We ran r2SCAN meta-GGA on V2Pt [Fmmm] and found that its conventional cell volume is 168.8 Å³ and its number of atoms in the cell is 12.

We ran PET-MAD-S 1.6 (machine-learned potential) on 2H-aluminium nitride and found that its conventional cell volume (4 atoms) is 41.62 Å³.

We ran r2SCAN+D3(BJ) on ordered Sc0.5Al0.5N [C2/m] and found that its conventional cell volume (16 atoms) is 156.8 Å³.

When V11Mn [Immm] is calculated with HSE06 hybrid DFT (remark: doubtful: it relaxed to a cell whose proportions differ from the given one's by over 8%), the conventional cell volume is 307.0 Å³ and the number of formula units Z is 2.

We ran PET-MAD-S 1.6 (machine-learned potential) on HfTiV2Si4 [Pmmm] and found that its conventional cell volume is 114.2 Å³, its number of formula units Z is 1 and its volume per atom is 14.27 Å³.

When La6PAs5 [C2/m] is calculated with DFT (PBEsol), the conventional cell volume (24 atoms) is 677.0 Å³.

When Li2CdTi6C3 [Cm] is calculated with DFT (PBEsol), the conventional cell volume (24 atoms) is 349.0 Å³ and the volume per atom is 14.54 Å³.

When Sm3Tl4 [R-3] is calculated with DFT (PBE), the conventional cell volume (hexagonal axes, Z = 6) is 1204 Å³.

We ran MACE-MPA-0 (machine-learned potential) on Sc4CuAgGa6 [Fmm2] and found that its conventional cell volume is 856.7 Å³ and its number of formula units Z is 4.

We ran r2SCAN meta-GGA on AgCu2F6 [P21/c] and found that its conventional cell volume (Z = 2) is 226.8 Å³.

We ran PBE+D3(BJ) on rock-salt LiCl [Fm-3m] and found that its conventional cell volume (8 atoms) is 128.9 Å³.

We ran DFT (PBEsol) on CaCuRuGe2 [I-4m2] and found that its conventional cell volume is 172.1 Å³ and its number of atoms in the cell is 10.

When WZrS2Te2 [P-6m2] is calculated with PBE+D3(BJ), the conventional cell volume is 129.0 Å³, the number of atoms in the cell is 6 and the volume per atom is 21.50 Å³.

When Sr2AgPdNi7Au [P-6m2] is calculated with r2SCAN meta-GGA, the conventional cell volume (12 atoms) is 193.3 Å³ and the volume per atom is 16.11 Å³.

When KSbS2 [P21/c] is calculated with r2SCAN+rVV10, the conventional cell volume is 476.5 Å³ and the number of atoms in the cell is 16.

We ran DFT (PBEsol) on Hg2Zn2As2BrCl [P3m1] and found that its conventional cell volume is 210.0 Å³ and its number of formula units Z is 1.